We ran DFT-r2SCAN on HfPd8Al2 (space group Immm) and found that its (ρλ)_max (worst transport axis) is 18.2 ×10⁻¹⁶ Ω m².

When BaGa3Sn (space group I4mm) is calculated with DFT-r2SCAN, the (ρλ)_max (worst transport axis) is 90.2 ×10⁻¹⁶ Ω m².

When Sc3 Zr1 (space group P6_3/mmc) is calculated with DFT-r2SCAN, the (ρλ)_max (worst transport axis) is 29.7 ×10⁻¹⁶ Ω m² and the degree of spin polarization of the current is -49 %.

When Ca2 Ni4 Si1 Sn1 (space group P-3m1) is calculated with DFT-r2SCAN, the (ρλ)_max (worst transport axis) is 36.8 ×10⁻¹⁶ Ω m².

We ran r²SCAN+rVV10 on Ba6 P3 S1 (space group P2_1/c) and found that its (ρλ)_max (worst transport axis) is 161 ×10⁻¹⁶ Ω m² and its degree of spin polarization of the current is 77 %.

When Pt4Cu5Ag (space group Pmmm) is calculated with DFT-r2SCAN, the (ρλ)_max (worst transport axis) is 14.1 ×10⁻¹⁶ Ω m².

When Nb2 Ni1 Te5 (space group Cmcm) is calculated with r²SCAN+rVV10, the (ρλ)_max (worst transport axis) is 659 ×10⁻¹⁶ Ω m².

We ran DFT-r2SCAN on As3 Ba1 Cu5 (space group Cmcm) and found that its (ρλ)_max (worst transport axis) is 43.4 ×10⁻¹⁶ Ω m².